Br4 Cs2 In1 Na1 [P2/m]
functional: DFT-r2SCAN
average Br-site bond length (6 nearest neighbors): 3.418 angstrom